First-principles data

## AlInSb2 in R3m
r2SCAN+rVV10 results
calculated VBM–CBM gap: 0.93 eV